Simulation summary

Within r²SCAN + SOC, conduction electrons in ordered Mg$_{0.5}$Zn$_{0.5}$Te (Pmn2$_1$) is found to have a maximum power factor divided by relaxation time at 300 K of 10 ×10¹⁰ W/(m K² s), a maximum power factor divided by relaxation time at 600 K of 33 ×10¹⁰ W/(m K² s) and a maximum power factor divided by relaxation time at 900 K of 61 ×10¹⁰ W/(m K² s).
Within DFT (PBEsol), Mn$_4$Ni (I4/m) (remark: doubtful) is found to have a N(E) within ~0.2 eV of E$_F$ of 1.450 states/eV per atom.
Within r2SCAN meta-GGA, epsilon-iron monosilicide (201) is found to have a surface energy γ of 2.25 J/m2.
Within PBEsol+DMFT, MgIrRuMnC (Pmmm) (remark: not the ground state) is found to have a largest persistent d-electron local moment in the paramagnet of 3.055 μ_B and a maximum short-time (τ = 0) d-shell moment of 3.310 μ_B.
Dy2NiMnO6 (P21/c) (at 600 K) was studied in r²SCAN+U, where its κ$_{ph}$ equals 3.6 W/mK, its lattice thermal conductivity without isotope scattering equals 3.6 W/mK, its lattice thermal conductivity including grain-boundary scattering (100 nm grains) equals 2.7 W/mK, its phonon thermal diffusivity D$_{ph}$ equals 1.0 mm²/s, its volumetric specific heat at constant volume equals 3.57 MJ/(m³ K) and its heat-capacity-weighted anharmonic linewidth (% of frequency) equals 3.7.
Within r2SCAN meta-GGA, Mg$_6$Pd$_2$Ag (P-3m1) is found to have a ρλ product along the least favorable axis of 10.8 ×10⁻¹⁶ Ω m².
Within r2SCAN meta-GGA, Sc3Ga5O12 (Ia-3d) is found to have a pressure derivative of the band gap of 24.9 meV/GPa, a calculated change in band gap per unit volumetric strain of -4.54 eV, a calculated volume deformation potential of the minimum direct band gap of -4.54 eV and an incompressibility K of 182 GPa.
Y$_2$ScInN$_4$ (P4/mmm) (biaxially strained by -1.5% in the (001) plane, cell otherwise fixed) was studied in r2SCAN meta-GGA, where its frequency of the lowest Γ-point optical mode (negative values denote imaginary frequencies) equals -157.0 cm-1.
Within r2SCAN meta-GGA, a neutral nitrogen monovacancy in ScZr$_3$N$_4$ (Cmmm) is found to have a total magnetic moment difference (cell with one vacancy minus perfect cell) of 0.00 μ_B.
Within HSE06 hybrid DFT, NaSbBr$_2$Cl$_4$ (P4$_2$/m) is found to have a calculated bandgap energy of 2.79 eV.
A tellurium monovacancy in MgHg$_2$Cd$_2$Te$_5$ (I-4m2) (crystallographic site 2c, frac. coords. [0, 0.5, 0.25]) was studied in r²SCAN+rVV10 with HSE06 band edges, where its transition level ε(2+/0) measured from the VBM equals 0.49 eV, its transition level ε(2+/0) measured down from the CBM equals 0.56 eV, its transition level ε(0/2-) measured from the VBM equals 0.96 eV and its transition level ε(0/2-) measured down from the CBM equals 0.09 eV.
Within DFT (PBEsol), CrO2 (Pa-3) is found to have a N(E) within ~0.4 eV of E$_F$ of 0.277 states/eV per atom, a spin polarisation in the vicinity of the Fermi level of 98.76 % and a maximum local spin moment of 1.931 μ_B.
Within PET-MAD-S 1.6 (machine-learned potential), sinoite (disilicon dinitride oxide) (under biaxial strain of -1.6% in the (100) plane) is found to have a directionally averaged lattice thermal conductivity κ$_L$ at 300 K of 84.15 W/mK and a direction-averaged lattice contribution to the thermal conductivity at 300 K with every element isotopically pure of 85.52 W/mK.
CuGa$_2$Se$_4$ (P-42m) was studied in r2SCAN meta-GGA, where its Fermi-level density of states equals 0.58 per eV per atom.
Within r²SCAN+U, BaNi(SeO$_3$)$_2$ (Pnma) is found to have an avg. Bader charge (Ba) of 1.69 e, an avg. Bader charge (Ni) of 1.38 e, an avg. Bader charge (Se) of 2.00 e and an avg. Bader charge (O) of -1.18 e.
Within HSE06 hybrid DFT, TiGe$_2$(010)/Ge(001) contact with P dopant atoms on interfacial Ge sites (1.24·10¹⁴ at./cm²) (remark: an idealized interface; the same calculation in r2SCAN failed its lab check) is found to have an n-type SBH modulation by the interfacial dopant, relative to the undoped contact of -0.02 eV.